Calculated properties

| crystal | space group | theory | result |
|---|---|---|---|
| Y5RuAg2 | Pbam | r²SCAN | width of hyperbolic range 0.00 eV; mean interband ε2 from 800 to 2500 nm 33 |
| F₃NaOTi | P2₁/c, No. 14 | r2SCANh | formation energy -3.44 eV/atom |